Crystal	Symmetry	Functional	Result
Sc-Ir-Pt compound Sc4IrPt5	C2/m	r2SCAN meta-GGA	cell volume (20 atoms) 337.8 Å³
Zn2GeSiN4	P21	r2SCAN meta-GGA	unit cell volume 172.6 Å³; number of atoms in the cell 16; volume per atom 10.79 Å³
CdSe3TeZn3	P3m1	DFT-LDA	unit cell volume 192.1 Å³; number of formula units Z 1
AlAs3B2	P-3m1	PBE+D3(BJ)	unit cell volume 194.9 Å³; number of atoms in the cell 12
Mg-Au-Zn-Ga compound MgAu2ZnGa	P3m1	r2SCAN meta-GGA	unit cell volume 91.18 Å³; number of atoms in the cell 5
Mg-Sc-Ag compound Mg2ScAg3	P4/mmm	GAM	volume of the unit cell 120.7 Å³; number of atoms in the cell 6; volume per atom 20.11 Å³
Ti-V-Ga compound TiV5Ga2	P-4m2	DFT (PBEsol)	volume of the conventional unit cell 108.4 Å³; number of atoms in the cell 8
thallium silver vanadium chloride (Tl2AgVCl6)	C2/m	r²SCAN+U+rVV10	cell volume V 528.4 Å³; number of formula units Z 2; volume per atom 26.42 Å³
Cd4Mg3Se2Te5	R3m	PET-MAD-S 1.6+D3(BJ) (machine-learned potential)	unit cell volume (hexagonal axes, 42 atoms) 1341 Å³; volume per atom 31.94 Å³
gallium aluminum nitride (Ga3AlN4)	Cm	MACE-MPA-0 (machine-learned potential)	unit-cell volume 183.1 Å³; number of formula units Z 2
CaLaS2F	P4/nmm	r2SCAN meta-GGA	volume of the unit cell (Z = 2) 228.7 Å³
MgSnO2	I4mm	SevenNet-l3i5+D3(BJ) (machine-learned potential)	unit-cell volume (Z = 2) 134.2 Å³
magnesium manganese fluoride (MgMn2F6)	P42/mnm	r²SCAN+U	unit cell volume 222.8 Å³; number of atoms in the cell 18
gold antimonide (Au3Sb)	Pmm2	DFT (PBEsol)	cell volume V 76.55 Å³; number of atoms in the cell 4; volume per atom 19.14 Å³
GeSi4Sn3	Pmm2	DFT-LDA	cell volume V 200.3 Å³; number of formula units Z 1
AuCuCoSn	Pmmm	DFT (PBEsol)	unit cell volume (4 atoms) 58.24 Å³
La-Sn-Bi compound La2SnBi	Cmcm	r²SCAN+rVV10	volume of the conventional unit cell (Z = 4) 548.3 Å³
stannite Ag2SnTe4Zn	-	r²SCAN+rVV10	cell volume 506.7 Å³; number of atoms in the cell 16
rock-salt PSc	-	DFT (PBE)	cell volume V 150.2 Å³; number of atoms in the cell 8
strontium cobalt germanide (SrCo2Ge2)	Fmmm	HSEsol	unit cell volume 333.5 Å³; number of formula units Z 4; volume per atom 16.67 Å³
Fe4GeO8Zn	F-43m	CHGNet 0.3.0 (machine-learned potential)	unit cell volume 622.4 Å³; number of formula units Z 4; volume per atom 11.11 Å³
potassium magnesium lanthanum hydride (KMgLaH6)	P3m1	DFT (PBEsol)	cell volume V (Z = 1) 102.1 Å³
strontium copper zinc oxide (SrCu2ZnO4)	P4/mmm	r2SCAN meta-GGA	unit cell volume 107.6 Å³; number of atoms in the cell 8
NaPS3	P21/m	DFT (PBE)	unit cell volume (Z = 4) 507.4 Å³; volume per atom 25.37 Å³
Mo-Ni compound MoNi2	Cmcm	MACE-MPA-0 (machine-learned potential)	volume of the unit cell 149.5 Å³; number of atoms in the cell 12; volume per atom 12.46 Å³
1T-S2Sn	-	PBE+rVV10L	unit cell volume 70.92 Å³; number of formula units Z 1
hexagonal close-packed Tm	-	rev-vdW-DF2	cell volume (2 atoms) 58.48 Å³; volume per atom 29.24 Å³
Sc-Au-Ag compound Sc6Au5Ag	Cmmm	SevenNet-0 (machine-learned potential)	volume of the unit cell (24 atoms) 477.6 Å³
Ga3AlB2N6	Cm	MACE-MPA-0 (machine-learned potential)	unit cell volume (24 atoms) 317.1 Å³; volume per atom 13.21 Å³
CaV2O6	Cmce	r²SCAN+rVV10	cell volume V 510.8 Å³; number of formula units Z 4
10H-SZn	-	r2SCAN meta-GGA	cell volume V (20 atoms) 391.4 Å³; volume per atom 19.57 Å³
magnesium mercury oxide (MgHgO2)	P63/mmc	HSE06 hybrid DFT	unit cell volume (8 atoms) 107.4 Å³